First-principles data

Hf₂Nb₂Zn in I4/mmm, tetragonal; HSE12+SOC; calculated band gap E_g 0.00 eV
Br₄CsFeNa in P1̄, triclinic; r2SCAN+U+rVV10; ΔE to next VB (same spin) 0.45 eV
PbₓCu₁₋ₓS (x = 0.733) in Fm3̄m, cubic, substitutionally disordered alloy; r2SCAN+rVV10 (remark: The cell didn't keep the structure that is given, since its atoms moved up to 1.3 Å from their sites, so its values are those of a distorted form); formation energy -0.46 eV per atom
Cs₂O₁₃P₃Sb₃ in P1̄, triclinic; r2SCAN; P 3p electron count per atom (filled states) 1.1; barycentre of the filled part of the P 3p band referenced to the valence band edge E_v -5.45 eV; O 2p electron count per atom (filled states) 5.0; barycentre of the filled part of the O 2p band referenced to the valence band edge E_v -3.26 eV
IrNiSi₂Zr in I4̄m2, tetragonal; r2SCAN; near-Fermi-level density of states (DOS, window half-width ≈ 0.2 eV) 0.517 states/eV per atom
Na₂SnSrTe₄ in I4̄2m, tetragonal; LDA (remark: doubtful: it includes the strain energy of another functional's geometry); formation energy -0.82 eV per atom
zinc-blende CdTe in F-43m; r2SCAN+rVV10; ρ_calc 5.72 g/cc; energy above the convex hull of competing phases -292 meV per atom; E_coh 2.42 eV per atom [observed: density = 5.85 g/cm³ (polycrystal, hot-pressed), cohesive energy = 99 kcal/mol, or 2.15 eV per atom]
CNbSiTi in P6₃mc, hexagonal; PBEsol; bulk modulus 199 GPa
potassium lead copper hexanitrite in Fmmm, orthorhombic; r2SCAN; effective electron mass in the a direction 0.85 m_0; effective electron mass in the b direction 1.1 m_0
Cu₂OSc₆ in P2₁/c, monoclinic, O 1s core-level photoemission; HSE06; electron binding energy with the Fermi level taken as zero 531.10 eV
CoLa₄Zn₃ in P4/mmm, tetragonal; r2SCAN; Fermi-level density of states 0.80 per eV per atom
Mn3B4 in Immm, at 300 K; r2SCAN; median mean free path of heat-carrying phonons 190 nm; thermal-conductivity-weighted median phonon group velocity 4.8 km/s; τ_median of heat-conducting phonons 37 ps